{"formula": "KYb(CO3)2", "sg": "C2/c", "xc": "r2SCAN", "net moment [μB per atom]": 0.10}